Simulation summary

intermetallic Cr2Pd5Pt [I4/mmm] was studied in MACE-MPA-0 (machine-learned potential) (remark: not the ground state), where its unit cell volume equals 241.4 Å³, its number of formula units Z equals 2 and its volume per atom equals 15.09 Å³. LaSc3Ge4Si4 [C222] was studied in PET-OMAD-S (machine-learned potential), where its cell volume V equals 457.3 Å³, its number of atoms in the cell equals 24 and its volume per atom equals 19.06 Å³. platinum nickel silicide (PtNiSi2) [P4mm] was studied in GGA-PBEsol, where its volume of the unit cell equals 51.69 Å³ and its number of atoms in the cell equals 4. Within r2SCAN meta-GGA, NbNi5Ga4 [P4/nmm] is found to have a cell volume of 248.2 Å³ and a number of formula units Z of 2.